{"compound": "Ca2CrAsO6", "space_group": "P21/m", "method": "HSE06 hybrid DFT", "calculated electronic band gap [eV]": 3.02}